First-principles data

VReP2 [P-3m1, trigonal] | DFT (PBEsol) | cell volume V 52.95 Å³ | number of atoms in the cell 4
Pt9CuGa2 [P4/mmm, tetragonal] | r2SCAN meta-GGA | unit-cell volume (12 atoms) 177.2 Å³
Nb6WAl [Pm-3, cubic] | r2SCAN meta-GGA | volume of the unit cell 140.2 Å³ | number of atoms in the cell 8 | volume per atom 17.52 Å³
AcCBr [C2/m] | r²SCAN+rVV10 | unit cell volume 329.0 Å³ | number of formula units Z 4
LiCuSe2 [P2_1/c, monoclinic] | r²SCAN+rVV10 | cell volume (16 atoms) 329.1 Å³ | volume per atom 20.57 Å³
BaLaO2 [Pm, monoclinic] | r2SCAN meta-GGA | conventional cell volume 1808 Å³ | number of formula units Z 20
Bi14O14(TeO3)4Te3 [Fmm2, orthorhombic] | r²SCAN+rVV10 | volume of the conventional unit cell 3284 Å³ | number of atoms in the cell 188
NiAs-type MgPo | r²SCAN+rVV10 | conventional cell volume (4 atoms) 113.8 Å³